FeScBr (space group P4/nmm) | r²SCAN+rVV10 (remark: the magnetic order is undecided) | total magnetic moment per atom: 0.00 μ_B/atom
Y2ReOs3 (space group P6_3/mmc) | r²SCAN | total magnetic moment per atom: 0.00 μ_B/atom